{"formula": "La2Pd6Si", "sg": "Immm", "xc": "r²SCAN", "La 5d orbital occupancy per atom": 1.9, "EF-referenced center of mass of the occupied La 5d partial DOS [eV]": -3.44, "La 4f orbital occupancy per atom": 0.2, "EF-referenced center of mass of the occupied La 4f partial DOS [eV]": -2.91, "Pd 4d orbital occupancy per atom": 9.3, "EF-referenced center of mass of the occupied Pd 4d partial DOS [eV]": -3.50}
{"formula": "RuBi4I2", "sg": "I4/m", "xc": "r²SCAN+rVV10", "first moment of the normalized ruthenium partial phonon density of states [cm-1]": 189, "first moment of the normalized bismuth partial phonon density of states [cm-1]": 82, "first moment of the normalized iodine partial phonon density of states [cm-1]": 61}
{"formula": "TiNbMo", "sg": "P3m1", "xc": "r²SCAN", "resistivity at room temperature with current parallel to a [μΩ cm]": 36, "c-axis resistivity at room temperature [μΩ cm]": 22}
{"formula": "Mg₂Ni₃P (101̄1) surface", "sg": "R3̄m", "case": "terminated by a half layer of Mg, with Ni beneath and, on the other side, terminated by a half layer of Mg, with Ni₂P beneath", "xc": "r²SCAN", "surface energy averaged over both terminations [J m-2]": 1.65, "average of the principal surface stresses (mean of both faces, tension positive) [N/m]": 1.9}
{"formula": "Ba4OSe2S", "sg": "Imma", "xc": "r²SCAN+rVV10", "average Bader charge of Ba [e]": 1.44, "average Bader charge of O [e]": -1.50, "average Bader charge of Se [e]": -1.41, "average Bader charge of S [e]": -1.44}
{"formula": "K₂CePuS₄", "sg": "P2/m", "xc": "r²SCAN+rVV10", "spacing between the uppermost valence band and the next one of like spin [eV]": 0.00, "ΔE to VB top of opposite spin [eV]": 0.61}
{"formula": "tetragonal TaNi₂(001)/hexagonal PdTe(101̄0)", "xc": "r²SCAN+rVV10", "work of separation [J m-2]": 2.65, "minimum atom–atom distance between film and substrate [angstrom]": 2.44, "Φ(TaNi₂) − Φ(PdTe) [eV]": 0.244}
{"formula": "La₃YSb₂", "sg": "Immm", "xc": "r²SCAN+rVV10", "average interband ε₂ between 800 and 2500 nm": 23}
{"formula": "ZnInAsTe", "sg": "Pmn2₁", "xc": "evGW0 from r²SCAN", "lowest direct quasiparticle bandgap at the evGW₀ level [eV]": 1.40}
{"formula": "UHI₂", "sg": "R3m", "xc": "r²SCAN+rVV10 shifted to the HSE06 gap", "calculated absorption onset energy minus bandgap [eV]": 0.10, "direct-transition absorption onset at α = 10 × 10⁴ cm⁻¹ [eV]": 2.39, "linear absorption coefficient (direct transitions, 589 nm) [per μm]": 0.75, "limiting efficiency of a 0.5-micrometre-thick solar cell based on the direct absorption spectrum [%]": 19.2}
{"formula": "B8 magnesium telluride", "case": "biaxially strained by +1.5% in the (0001) plane", "xc": "r²SCAN", "minimum optical phonon frequency ω_min at the Γ point (imaginary modes negative) [cm-1]": 91.19, "ε∞ (isotropic average)": 7.604, "zero-frequency electronic refractive index (directional average)": 2.757, "birefringence n∥ − n⊥ relative to the optic axis": -0.004}
{"formula": "WNi₂Ir", "sg": "I4̄m2", "xc": "r²SCAN", "intraband plasma frequency [eV]": 4.60, "rms Fermi velocity ⟨v_F²⟩^(1/2) [×10⁵ m/s]": 4.11, "electrical resistivity times electron MFP [×10⁻¹⁶ Ω m²]": 10.4, "ħω_p,min [eV]": 4.46, "maximum plasma frequency [eV]": 4.86, "ρλ product along the best axis [×10⁻¹⁶ Ω m²]": 8.86}
{"formula": "Ba₂InGe₂", "sg": "P4/mbm", "xc": "r²SCAN", "real part of the dielectric function at 633 nm": -2.0, "Im(ε) at 633 nm": 20}
{"formula": "La₅Sn₂OSe", "sg": "P4/mmm", "xc": "r²SCAN+rVV10", "shear modulus [GPa]": 29.5, "Young modulus [GPa]": 76.9, "Poisson ratio (ν)": 0.30, "volumetric mass density [g cm⁻³]": 6.36, "bulk modulus (K) [GPa]": 64.0, "universal anisotropy index (5G_V/GR + KV/KR − 6)": 0.43}
{"formula": "Au2HgSiS3Se", "sg": "Cm", "xc": "GGA-PBEsol", "minimum optical phonon frequency ω_min at the Γ point (imaginary modes negative) [cm-1]": 15.73}
{"formula": "Li2PbPuS4", "sg": "P2/m", "xc": "r²SCAN", "V/N [Å3/atom]": 21.8}
{"formula": "Ta₈Nb", "sg": "I4/mmm", "xc": "r²SCAN", "Fermi-level DOS projected onto Ta 5d orbitals (per eV per Ta atom)": 1.10, "Fermi-level DOS projected onto Nb 4d orbitals (per eV per Nb atom)": 1.11}
{"formula": "C8H9BO5", "sg": "P-1", "xc": "r²SCAN+rVV10", "electron band mass [m_0]": 4.90}
{"formula": "Tc2GaAlSi2", "sg": "C2", "case": "(130) surface", "xc": "r²SCAN", "remark": "may be polar", "surface formation energy [J m-2]": 2.01}
{"formula": "ordered Cd₀.₅Zn₀.₅Se", "sg": "Pmn2₁", "case": "Pm_Cd defect, at the chemical potential limit most favorable to the defect", "xc": "r²SCAN+rVV10 with HSE06 band edges", "ΔHf (EF = E_VBM + Eg/2) [eV]": 0.79}
{"formula": "Ta₂NbGa₂", "sg": "P4/mbm", "xc": "DFT-LDA", "density of states within about 0.4 eV of the Fermi energy [states/eV per atom]": 0.381}
{"formula": "BaPb₂IF₅", "sg": "P4/nmm", "xc": "r²SCAN", "mean atoms-in-molecules (AIM) basin volume for Ba [Å^3]": 23.1, "mean atoms-in-molecules (AIM) basin volume for Pb [Å^3]": 22.8, "mean atoms-in-molecules (AIM) basin volume for I [Å^3]": 45.6, "mean atoms-in-molecules (AIM) basin volume for F [Å^3]": 13.8}
{"formula": "Cs3TlCa2Br9", "sg": "P-3m1", "xc": "r²SCAN+rVV10 shifted to the HSE06 gap", "refractive index n (λ → ∞)": 2.00, "high-frequency dielectric constant": 4.00, "RI at 589 nm": 2.00, "double refraction at long wavelengths": 0.278, "birefringence at 589 nm": 0.074, "direct-transition absorption onset at α = 1 × 10⁴ cm⁻¹ [eV]": 0.85}
{"formula": "AmSi₂O₂N₂", "sg": "P1", "xc": "r²SCAN", "energy above the convex hull [meV per atom]": 0.0, "E_coh [eV/atom]": 6.02, "volumetric mass density [g cm⁻³]": 6.56, "heat of formation with spin-orbit effects included [eV/atom]": -2.158}
{"formula": "tetragonal TiAl₃(101)/rhombohedral CaMgC₂O₆(101̄4)", "xc": "r²SCAN+rVV10", "remark": "this method failed a lab check: work of separation", "work of separation [J m-2]": 0.664}
{"formula": "Co₈Ru", "sg": "I4/mmm", "xc": "HSE12s", "remark": "doubtful: the cell isn't fully relaxed", "net magnetic moment μ [μB/atom]": 2.12}
{"formula": "MnFeCl₆", "sg": "C2/m", "xc": "r²SCAN+U+rVV10", "m*h (∥ [101]) [m_0]": 0.67, "m*h (∥ [101̄]) [m_0]": 2.1}
{"formula": "Li3NbO4", "sg": "P2/c", "case": "Mg on Li's site, site 2e at 0 0.63 0.25, in the growth that favours it most", "xc": "r²SCAN with HSE06 band edges", "defect formation energy at the valence band maximum (q = +1) [eV]": -3.81, "defect formation energy at the valence band maximum (q = 0) [eV]": 0.57}
{"formula": "CuGa(SO₄)₂", "sg": "C2/m", "xc": "r²SCAN", "calculated band gap [eV]": 2.16}
{"formula": "NbVCo", "sg": "Amm2", "xc": "r²SCAN", "B0 [GPa]": 195}
{"formula": "Zn₄(P₂S₆)₃", "sg": "C2/m", "case": "Cl_S defect, 8j site at (0.08, 0.35, 0.34), most favorable growth conditions for the defect", "xc": "r²SCAN+rVV10 with HSE06 band edges", "defect formation energy at the valence band maximum (q = +1) [eV]": -0.15, "defect formation energy at the valence band maximum (q = 0) [eV]": 1.34, "defect formation energy at the valence band maximum (q = -1) [eV]": 2.92}
{"formula": "Cs₃Au₂I₇", "sg": "I4/mmm", "xc": "r²SCAN+rVV10", "Fermi-level DOS projected onto Au 5d orbitals (per eV per Au atom)": 0.21, "Fermi-level DOS projected onto I 5p orbitals (per eV per I atom)": 0.17}